gamma-Nb4N3 by DFT-r2SCAN → superconducting gap Δ 1.7 meV, relative spread of the superconducting gap 120 %, London penetration length 49 nm, SC coherence length (ξ) 41 nm, phonon-enhanced Sommerfeld coefficient 11 mJ/(K² mol of formula units), density of states at the Fermi level for both spins 0.35 per eV per atom
D03 Ta3W [Fm-3m] by DFT-r2SCAN → superconducting gap Δ 0.48 meV, relative spread of the superconducting gap 28 %, London penetration length 30 nm, SC coherence length (ξ) 180 nm, phonon-enhanced Sommerfeld coefficient 15 mJ/(K² mol of formula units), density of states at the Fermi level for both spins 0.97 per eV per atom
Sr2Pd3CuGe4 [P-4m2] by DFT-r2SCAN → superconducting gap Δ 0.38 meV, relative spread of the superconducting gap 37 %, London penetration length 52 nm, SC coherence length (ξ) 200 nm, phonon-enhanced Sommerfeld coefficient 20 mJ/(K² mol of formula units), density of states at the Fermi level for both spins 0.50 per eV per atom
molybdenum arsenide Mo5As4 [I4/m] by DFT-r2SCAN → superconducting gap Δ 0.090 meV, London penetration length 70 nm, SC coherence length (ξ) 690 nm, phonon-enhanced Sommerfeld coefficient 12 mJ/(K² mol of formula units), density of states at the Fermi level for both spins 0.41 per eV per atom, plasma energy ħω_p 3.4 eV
hafnium aluminum nitride Hf6Al2N [Fm-3m] by PBEsol + SOC → superconducting gap Δ 0.59 meV, relative spread of the superconducting gap 17 %, London penetration length 120 nm, SC coherence length (ξ) 41 nm, phonon-enhanced Sommerfeld coefficient 30 mJ/(K² mol of formula units), density of states at the Fermi level for both spins 0.83 per eV per atom
MgIn [P4/mmm] by DFT-r2SCAN → superconducting gap Δ 0.10 meV, London penetration length 25 nm, SC coherence length (ξ) 2100 nm, phonon-enhanced Sommerfeld coefficient 2.6 mJ/(K² mol of formula units), density of states at the Fermi level for both spins 0.36 per eV per atom, plasma energy ħω_p 9.6 eV
Y5SiS4 [I4/m] by DFT-r2SCAN → superconducting gap Δ 0.019 meV, London penetration length 46 nm, SC coherence length (ξ) 6500 nm, phonon-enhanced Sommerfeld coefficient 11 mJ/(K² mol of formula units), density of states at the Fermi level for both spins 0.33 per eV per atom, plasma energy ħω_p 5.0 eV
indium telluride In2Te [P-3m1] by DFT-r2SCAN → superconducting gap Δ 0.14 meV, London penetration length 55 nm, SC coherence length (ξ) 900 nm, phonon-enhanced Sommerfeld coefficient 3.2 mJ/(K² mol of formula units), density of states at the Fermi level for both spins 0.29 per eV per atom, plasma energy ħω_p 4.5 eV
A15 Ta3Sn by PBEsol + SOC → superconducting gap Δ 4.3 meV, relative spread of the superconducting gap 21 %, London penetration length 98 nm, SC coherence length (ξ) 3.4 nm, phonon-enhanced Sommerfeld coefficient 54 mJ/(K² mol of formula units), density of states at the Fermi level for both spins 1.84 per eV per atom
InSb2Te4 [R-3m] by PBEsol + SOC → superconducting gap Δ 0.87 meV, relative spread of the superconducting gap 19 %, London penetration length 70 nm, SC coherence length (ξ) 70 nm, phonon-enhanced Sommerfeld coefficient 18 mJ/(K² mol of formula units), density of states at the Fermi level for both spins 0.57 per eV per atom
gold antimonide AuSb2 [Pa-3] by PBEsol + SOC → superconducting gap Δ 0.046 meV, London penetration length 51 nm, SC coherence length (ξ) 2300 nm, phonon-enhanced Sommerfeld coefficient 4.0 mJ/(K² mol of formula units), density of states at the Fermi level for both spins 0.39 per eV per atom, plasma energy ħω_p 4.7 eV
vanadium ruthenium silicide V5RuSi2 [P-4m2] by DFT-r2SCAN → superconducting gap Δ 0.12 meV, London penetration length 78 nm, SC coherence length (ξ) 390 nm, phonon-enhanced Sommerfeld coefficient 13 mJ/(K² mol of formula units), density of states at the Fermi level for both spins 0.48 per eV per atom, plasma energy ħω_p 3.0 eV
NbPt2 intermetallic [Immm] by DFT-r2SCAN → superconducting gap Δ 0.071 meV, London penetration length 37 nm, SC coherence length (ξ) 1400 nm, phonon-enhanced Sommerfeld coefficient 5.3 mJ/(K² mol of formula units), density of states at the Fermi level for both spins 0.53 per eV per atom, plasma energy ħω_p 6.4 eV
Y2Sn5 [Pmmn] by DFT-r2SCAN → superconducting gap Δ 0.058 meV, London penetration length 52 nm, SC coherence length (ξ) 1800 nm, phonon-enhanced Sommerfeld coefficient 9.6 mJ/(K² mol of formula units), density of states at the Fermi level for both spins 0.40 per eV per atom, plasma energy ħω_p 4.6 eV
Y2NiZn intermetallic [P2_1/m] by DFT-r2SCAN → superconducting gap Δ 0.19 meV, relative spread of the superconducting gap 49 %, London penetration length 81 nm, SC coherence length (ξ) 210 nm, phonon-enhanced Sommerfeld coefficient 13 mJ/(K² mol of formula units), density of states at the Fermi level for both spins 0.88 per eV per atom